Calculated properties

ordered Ba0.5Ca2.5As2 (space group C2/m, No. 12) / r²SCAN+rVV10 / shortest Ca–As bond length: 2.83 angstrom / shortest Ba–As bond length: 3.24 angstrom
Y3Ag4Ga4 (space group Immm) / r2SCAN / closest Ga–Ga contact distance: 2.57 angstrom / shortest Ag–Ga bond length: 2.59 angstrom / shortest Y–Ga bond length: 3.12 angstrom / shortest Y–Ag bond length: 3.13 angstrom
IrNbTaTi (space group F-43m, No. 216) / r2SCAN / shortest Ta–Nb bond length: 2.76 angstrom / shortest Ti–Ir bond length: 2.76 angstrom / shortest Ti–Nb bond length: 2.76 angstrom
Au3La2MgSn4 (space group P-4m2, No. 115) / r2SCAN / shortest Au–Sn bond length: 2.65 angstrom / shortest Mg–Sn bond length: 2.82 angstrom / shortest La–Sn bond length: 3.48 angstrom
Mg3Rh4W (space group P4/mmm, No. 123) / r2SCAN / shortest Mg–Rh bond length: 2.63 angstrom / shortest W–Rh bond length: 2.68 angstrom
Cs2F7Np2O4P (space group P21/c, No. 14) / r²SCAN+U / shortest P–O bond length: 1.54 angstrom / shortest Np–F bond length: 2.16 angstrom / shortest Cs–F bond length: 2.84 angstrom
Co14FeGe (space group P4/mmm, No. 123) / r2SCAN / closest Co–Co contact distance: 2.46 angstrom / shortest Co–Ge bond length: 2.49 angstrom / shortest Fe–Co bond length: 2.49 angstrom
Fe9Ti2Zr (space group R-3m, No. 166) / r2SCAN / closest Fe–Fe contact distance: 2.39 angstrom / shortest Ti–Fe bond length: 2.80 angstrom / shortest Zr–Fe bond length: 2.81 angstrom
Rh9Ta2W (space group P4/mmm, No. 123) / r2SCAN / closest Rh–Rh contact distance: 2.69 angstrom / shortest W–Rh bond length: 2.69 angstrom / shortest Ta–Rh bond length: 2.72 angstrom
BiCNY3 (space group P-3m1, No. 164) / r2SCAN / shortest Y–C bond length: 2.38 angstrom / shortest Y–N bond length: 2.41 angstrom / shortest Y–Bi bond length: 3.26 angstrom
BiInSn2Br8 (space group P-1) / r²SCAN+rVV10 / shortest Sn–Br bond length: 2.72 angstrom / shortest Bi–Br bond length: 2.86 angstrom / shortest In–Br bond length: 3.21 angstrom
K5O2PtTe (space group P4/mmm, No. 123) / r²SCAN+rVV10 / shortest Pt–O bond length: 1.93 angstrom / shortest K–O bond length: 2.60 angstrom / shortest K–Te bond length: 3.62 angstrom
Sc3CuAl3 (space group Imm2) / r2SCAN / shortest Cu–Al bond length: 2.43 angstrom / closest Al–Al contact distance: 2.61 angstrom / shortest Sc–Cu bond length: 2.82 angstrom / shortest Sc–Al bond length: 2.91 angstrom
Pt2YZr (space group P21/m, No. 11) / r2SCAN / shortest Zr–Pt bond length: 2.73 angstrom / shortest Y–Pt bond length: 2.88 angstrom
C15H13ClN2OS (space group P-1) / r²SCAN+rVV10 / shortest H–N bond length: 1.03 angstrom / shortest C–H bond length: 1.08 angstrom / shortest C–N bond length: 1.28 angstrom / shortest C–O bond length: 1.33 angstrom / closest C–C contact distance: 1.38 angstrom / shortest C–S bond length: 1.69 angstrom
ordered MgIn0.5Al0.5 (space group Pmmm, No. 47) / r2SCAN / closest Mg–Mg contact distance: 2.97 angstrom / shortest Mg–Al bond length: 3.04 angstrom / shortest In–Al bond length: 3.10 angstrom
Bi2SbSr (space group P4/mmm, No. 123) / r²SCAN+rVV10 / closest Bi–Bi contact distance: 3.45 angstrom / shortest Sr–Sb bond length: 3.45 angstrom
Mn5Ni8Sn3 (space group R-3m, No. 166) / r2SCAN / shortest Mn–Ni bond length: 2.49 angstrom / shortest Ni–Sn bond length: 2.59 angstrom
AgMgYZn (space group F-43m, No. 216) / r2SCAN / shortest Mg–Ag bond length: 2.98 angstrom / shortest Y–Ag bond length: 2.98 angstrom / shortest Y–Zn bond length: 2.98 angstrom
Y4Sc (space group I4/mmm) / r2SCAN / shortest Y–Sc bond length: 3.43 angstrom / closest Y–Y contact distance: 3.53 angstrom
B4Rh4Sc (space group P42/nmc, No. 137) / r2SCAN / closest B–B contact distance: 1.80 angstrom / shortest Rh–B bond length: 2.17 angstrom / shortest Sc–Rh bond length: 2.87 angstrom
ordered Cs0.5K0.5Po2 (space group P4/mmm, No. 123) / r²SCAN+rVV10 / closest Po–Po contact distance: 3.31 angstrom / shortest K–Po bond length: 3.68 angstrom / shortest Cs–Po bond length: 3.96 angstrom
boron oxide (B2O3) (space group R-3c, No. 167) / r²SCAN+rVV10 / shortest B–O bond length: 1.37 angstrom
Ga3La2Pt4Zn (space group P-4m2, No. 115) / r2SCAN / shortest Pt–Ga bond length: 2.52 angstrom / shortest Pt–Zn bond length: 2.58 angstrom / shortest La–Pt bond length: 3.24 angstrom
Cu4Sn4Ti3 (space group Immm, No. 71) / r2SCAN / shortest Cu–Sn bond length: 2.51 angstrom / shortest Ti–Sn bond length: 2.88 angstrom
InPaV2O8 (space group I-4) / r2SCAN / shortest V–O bond length: 1.80 angstrom / shortest In–O bond length: 2.22 angstrom / shortest Pa–O bond length: 2.22 angstrom
BaCaSn (space group P-62m) / r2SCAN / shortest Ca–Sn bond length: 3.28 angstrom / shortest Ba–Sn bond length: 3.66 angstrom
C22H34CoN2O20Zn (space group P-1, No. 2) / r²SCAN+U+rVV10 / shortest Zn–O bond length: 2.06 angstrom
KBa2Zn3F12 (space group R-3m) / r2SCAN / shortest Zn–F bond length: 1.94 angstrom / shortest Ba–F bond length: 2.51 angstrom / shortest K–F bond length: 2.68 angstrom
Cu2Ga2LaSc2 (space group R-3m, No. 166) / r2SCAN / shortest Cu–Ga bond length: 2.51 angstrom / shortest Sc–Cu bond length: 2.73 angstrom / shortest La–Ga bond length: 3.32 angstrom
wolframite-type MnMoO4 (space group P2/c) / r²SCAN+U / shortest Mo–O bond length: 1.78 angstrom / shortest Mn–O bond length: 2.08 angstrom
Mo4Ta5Zn (space group P4/mmm, No. 123) / r2SCAN / shortest Ta–Mo bond length: 2.74 angstrom / shortest Ta–Zn bond length: 2.76 angstrom